DFT results

HSE06 multiphonon and radiative capture in SRH statistics predicts that 400 nm thick Ga20In16N36 with a doping level of 1E17/cm³ and containing Li-O centers has a log10 of the trap-assisted (SRH) recombination lifetime of -9.02 s.

HSE06 multiphonon and radiative capture in SRH statistics gives the Sr center in a 400 nm layer of Ga19In17N36 doped at 1·10¹⁷ cm⁻³ a log10 of the trap-assisted (SRH) recombination lifetime of -9.23 s.